Computed values

film of Cu(110) on VNi3(001), coincidence cell 3 by r2SCAN+rVV10 => interface separation energy 4.09 J m⁻², shortest nearest-neighbor distance across the interface 2.41 Å, interfacial contact potential -0.237 eV
O9Sc4Sr3 in R-3 by GW (G0W0 from HSE06) => calculated minimum direct band gap 5.704 eV
B2GeMn5 in I4/mcm, (1 0 1) face, Mn termination above Ge and, on the other side, B termination above Mn and Mn by r2SCAN => γ_avg 2.11 J m⁻², mean direction-averaged surface stress (tensile positive) 1.1 N/m
CsIn3F10 in Pmma by r2SCAN => ΔEf -2.9 eV per atom
SrCuCmSe3 in Cmcm by r2SCAN+rVV10 shifted to the HSE06 gap => calculated onset energy in excess of the band gap Eg 0.67 eV, direct-transition absorption onset at α = 10 × 10⁴ cm⁻¹ 3.01 eV, linear absorption coefficient (direct transitions, 589 nm) 0.00 per μm, ideal solar conversion efficiency of a 0.5 micron thick PV cell without phonon-assisted absorption 8.7 %
CuIn5LaPt in Imm2 by r2SCAN => average volume per atom 23 Å3/atom
Ga2K3Sb2 in Immm by r2SCAN+rVV10 => average atomic basin volume of potassium from Bader analysis 24.1 Å³, average atomic basin volume of gallium from Bader analysis 28.2 Å³, average atomic basin volume of antimony from Bader analysis 53.2 Å³
F6IrNi in P-31c, (0001) face, 3 F termination above Ir by r2SCAN => workfunction 8.2 eV
TiAl(101) on BN(0001) (layered boron nitride structure) by r2SCAN+rVV10 (remark: this method failed its lab check) => work of interfacial separation per unit area 0.33 J m⁻², work of adhesion Wad (at most 2γ_metal) 0.33 J m⁻², wetting angle 147 degrees
defect chalcopyrite mercury thiogallate, at 600 K by r2SCAN => third- to second-order force ratio F3/F2 in percent at classical thermal displacements 27, percentage contribution of four-phonon processes to the scattering of heat-carrying phonons 27, percentage of κ_lat carried by phonon coherences 12
PtS4Sn in P3m1 by HSE06@PBE => calculated largest energy gap near the Fermi level 1.358 eV, calculated gap between the highest occupied and lowest unoccupied levels 1.358 eV
CuIn3Sc2 in Pmm2 by r2SCAN => calculated band gap Eg 0.0 eV
C6F8N3S2 in P-1 by r2SCAN+rVV10 shifted to the HSE06 gap => long-wavelength refractive index 1.99, ion-clamped dielectric constant 3.97, long-wavelength birefringence 0.440, birefringence (λ = 589 nm) 2.055, direct-transition absorption onset at α = 1 × 10⁴ cm⁻¹ 1.31 eV
CaCu2GeSi in I4mm by r2SCAN => ΔEf -0.4 eV per atom
cubic C6FeK2N6Ni by r2SCAN => energy above the convex hull 87 meV/atom, crystal binding energy relative to isolated atoms 5.47 eV per atom, theoretical density 2.21 g cm⁻³
AsPd2Pt in Cmcm by r2SCAN => C11 217 GPa, C12 200 GPa, C13 129 GPa, C22 232 GPa, C23 154 GPa, C33 205 GPa